{"formula": "tetragonal As₂Pd₇Zr", "sg": "I4/mmm", "xc": "r2SCAN", "calculated band gap [eV]": 0.00}
{"formula": "monoclinic Au₂F₈Sb", "sg": "C2/m", "case": "two-dimensional structure, 2 layers", "xc": "HSE06+D3(BJ)", "calculated band gap [eV]": 0.00}
{"formula": "Cu2ZnO4", "sg": "I41/amd", "xc": "HSE06", "calculated band gap [eV]": 2.27}
{"formula": "BaCu2Al", "case": "(11-20) film, about 13 Å thick (on the ordered crystal's own axes), with Sr for the outermost Ba", "xc": "PBEsol", "calculated band gap [eV]": 0.00}
{"formula": "trigonal Pt₂S₃Sn", "sg": "P3̄m1", "xc": "r2SCAN", "calculated band gap [eV]": 0.00}
{"formula": "vacancy-ordered double perovskite Cl₆Rb₂Ti", "xc": "PBEsol", "calculated band gap [eV]": 2.12}
{"formula": "zinc-blende SeZn", "sg": "F4̄3m", "case": "+3% uniaxial strain along [111], other dimensions held", "xc": "GAM", "calculated band gap [eV]": 0.99, "experiment": "unstrained SeZn (F-43m): band gap = 2.58 eV (298 K, direct)"}
{"formula": "monoclinic Cs₃F₆Ir", "sg": "C2/m", "xc": "HSE06", "calculated band gap [eV]": 4.68}